First-principles data

formula & symmetry & functional & remark & result \\
\hline
hexagonal zirconium diselenide & P6_3mc, #186 & rev-vdW-DF2 & - & conventional cell volume (Z = 2) 153.7 Å³ \\
monoclinic MnZn2Ga2P4 & Cm, #8 & r2SCAN+rVV10 & - & unit-cell volume 1320 Å³; number of formula units Z 8 \\
monoclinic NaCu(SO4)F & C2/c, #15 & DFT (r2SCAN) & - & cell volume (Z = 4) 372.8 Å³; volume per atom 11.65 Å³ \\
trigonal TiCr2SiC4 & P3m1, #156 & hybrid DFT (HSE06) & - & cell volume V (Z = 1) 85.51 Å³; volume per atom 10.69 Å³ \\
tetragonal MgSc4N4 & I4/m, #87 & DFT (r2SCAN) & - & volume of the conventional unit cell 228.2 Å³; number of atoms in the cell 18 \\
Al10AsP7Sb2 & Pm & PET-OMat-S (machine-learned potential) & - & cell volume (20 atoms) 361.3 Å³; volume per atom 18.06 Å³ \\
tetragonal MnAu7 & I4/mmm, #139 & MACE-MPA-0 (machine-learned potential) & doubtful & volume of the unit cell 284.6 Å³; number of atoms in the cell 16 \\
tetragonal ordered Zr0.5Ti0.5C & P4/mmm, #123 & DFT (r2SCAN) & - & unit cell volume 46.81 Å³; number of atoms in the cell 4 \\
orthorhombic Cu2PtNiAl4 & Pmmm, #47 & DFT (r2SCAN) & - & unit cell volume (Z = 1) 104.1 Å³ \\
CdMg3ZnS2Te3 & Cm & DFT (r2SCAN) & - & unit cell volume 567.4 Å³; number of atoms in the cell 20 \\
hexagonal ordered Ge0.75Si0.25 & P-6m2, #187 & PET-OMAD-S (machine-learned potential) & - & volume of the conventional unit cell (8 atoms) 175.7 Å³ \\
orthorhombic In5Sb3Te3 & Pmm2, #25 & DFT-PBEsol & - & volume of the conventional unit cell 390.5 Å³; number of atoms in the cell 11; volume per atom 35.50 Å³ \\
tetragonal BeZn2CdS4 & P-42m, #111 & DFT (r2SCAN) & - & cell volume 155.8 Å³; number of atoms in the cell 8 \\
orthorhombic SrZnOSe & Cmcm, #63 & rev-vdW-DF2 & - & volume of the conventional unit cell 303.2 Å³; number of atoms in the cell 16; volume per atom 18.95 Å³ \\
tetragonal AgFe2SbTe4 & I-42m, #121 & SevenNet-l3i5 (machine-learned potential) & not the ground state; doubtful: it relaxed to a cell whose proportions differ from the given one's by over 8% & volume of the conventional unit cell 447.9 Å³; number of atoms in the cell 16 \\
monoclinic TeAsI & P2_1/m, #11 & sX-LDA & - & volume of the conventional unit cell (Z = 2) 185.9 Å³ \\